Computed values

Calculations on CdMnTe2 (No. 31) with DFT-LDA (remark: not the ground state) yield a unit cell volume of 252.3 Å³ and a number of atoms in the cell of 8. With HSE12s, we obtain for Y6AsPSe4 (No. 12) a unit cell volume (Z = 2) of 567.6 Å³. With DFT (PBEsol), we obtain for CrB-type YSi (No. 63) a unit cell volume (Z = 4) of 168.5 Å³. With r2SCAN+rVV10, we obtain for RbRhBi3 (P21/m) a unit cell volume of 324.9 Å³ and a number of atoms in the cell of 10. Calculations on ThOsH6 (No. 166) with SevenNet-l3i5 (machine-learned potential) yield a unit cell volume (hexagonal axes) of 216.4 Å³, a number of formula units Z of 3 and a volume per atom of 9.017 Å³. With r2SCAN meta-GGA, we obtain for BaZnZr2N4 (No. 63) a unit cell volume of 445.1 Å³ and a number of formula units Z of 4. With revPBE, we obtain for TaSiGe2 (No. 115) a unit cell volume (4 atoms) of 97.81 Å³. Calculations on FeIr2Al3 (P4/mmm) with DFT-LDA yield a unit cell volume of 75.01 Å³ and a number of formula units Z of 1. Calculations on SnPb2P2Se6 (P3) with PET-OMAD-S (machine-learned potential) yield a unit cell volume (11 atoms) of 300.5 Å³ and a volume per atom of 27.31 Å³. Calculations on TaNb2V2 (No. 63) with N12 (remark: doubtful: it relaxed to a cell whose proportions differ from the given one's by over 8%) yield a unit cell volume of 317.5 Å³ and a number of atoms in the cell of 20. Calculations on Ga4Al3As7 (No. 146) with DFT (PBEsol) yield a unit cell volume (hexagonal axes, Z = 3) of 957.3 Å³. With DFT-LDA, we obtain for BaSr2W2O9 (No. 160) a unit cell volume (hexagonal axes, Z = 3) of 536.4 Å³. With MACE-MPA-0 (machine-learned potential), we obtain for Sn3CGe2 (No. 115) a unit cell volume (Z = 2) of 291.8 Å³ and a volume per atom of 24.32 Å³. With DFT (PBEsol), we obtain for Sr2Ca2P2S (No. 139) a unit cell volume of 397.5 Å³ and a number of formula units Z of 2. Calculations on InAsSe (No. 62) with r2SCAN+rVV10 yield a unit cell volume of 343.9 Å³ and a number of formula units Z of 4. With r2SCAN+SOC, we obtain for Ta2PtAl3 (No. 166) a unit cell volume (hexagonal axes) of 277.4 Å³ and a number of formula units Z of 3.